Calculated properties

[DFT-LDA] zinc-blende InSb: volume of the unit cell (Z = 4) = 269.7 Å³, volume per atom = 33.72 Å³
[DFT (PBEsol)] Ti2VCN2 (space group I4/mmm, tetragonal): volume of the unit cell = 109.6 Å³, number of atoms in the cell = 12
[r2SCAN meta-GGA] SrInSn2 (space group P4/mmm): volume of the unit cell (Z = 1) = 118.2 Å³, volume per atom = 29.55 Å³
[PET-OMat-S (machine-learned potential)] Cs3AuI2 (space group Immm, orthorhombic): volume of the unit cell (Z = 2) = 693.7 Å³, volume per atom = 57.81 Å³
[r²SCAN+D4] YTeCl (space group P21/m): volume of the unit cell (6 atoms) = 209.9 Å³, volume per atom = 34.98 Å³
[r²SCAN+rVV10] LaDyO2Cl2 (space group P4/nmm, tetragonal): volume of the unit cell (12 atoms) = 214.7 Å³
[r2SCAN meta-GGA] Mo6NiGa (space group Pm-3): volume of the unit cell (Z = 1) = 118.1 Å³
[PET-OMAD-S (machine-learned potential)] SnPb2SiO8 (space group Cmmm): volume of the unit cell = 286.9 Å³, number of atoms in the cell = 24
[r²SCAN+D3(BJ)] CdBiO2F (space group P21/m, monoclinic): volume of the unit cell (Z = 2) = 160.2 Å³, volume per atom = 16.02 Å³
[DFT (PBEsol)] GaIn3O6 (space group Cm, monoclinic): volume of the unit cell = 253.3 Å³, number of formula units Z = 2, volume per atom = 12.67 Å³
[rSCAN] MgS2 (space group P63/mmc, hexagonal): volume of the unit cell (Z = 2) = 121.8 Å³
[r2SCAN meta-GGA] SiC (space group Pnnm, orthorhombic): volume of the unit cell = 251.0 Å³, number of atoms in the cell = 24, volume per atom = 10.46 Å³
[r²SCAN+U] Rb2Co3AcF12 (space group R-3, rhombohedral): volume of the unit cell (hexagonal axes, Z = 3) = 834.3 Å³
[PBE+D3(BJ)] Al2Se2Te (space group R3m, rhombohedral): volume of the unit cell (hexagonal axes, 15 atoms) = 340.9 Å³, volume per atom = 22.73 Å³
[DFT (PBEsol)] delafossite PdCoO2 (space group R-3m, rhombohedral): volume of the unit cell (hexagonal axes) = 120.9 Å³, number of formula units Z = 3
[r2SCAN meta-GGA] AuPO4 (space group I-4, tetragonal): volume of the unit cell = 149.6 Å³, number of formula units Z = 2